r2SCAN predicts that Sc3Mn2PdGe3 in Amm2 has a 44 component of the elastic stiffness tensor in Voigt notation of 71.1 GPa, a 55 component of the elastic stiffness tensor in Voigt notation of 83.3 GPa and a 66 component of the elastic stiffness tensor in Voigt notation of 76.7 GPa. r2SCAN gives V4 Zn1 in I4/mmm, tetragonal a distance between nearest vanadium atoms of 2.58 Å and a V–Zn nearest-neighbor distance of 2.66 Å. r2SCAN+rVV10 predicts that W(110) [Im$\bar{3}$m] on Ta$_{3}$B$_{2}$(110) [P4/mbm] has an interfacial work of separation of 7.36 J m-2, a shortest nearest-neighbour distance across the interface of 2.29 Å and a work function difference (W minus Ta$_{3}$B$_{2}$) of 0.0432 eV. HSE06 gives As2 Hg1 in P$\bar{3}$m1, trigonal a computed E$_{g}$^dir of 1.31 eV.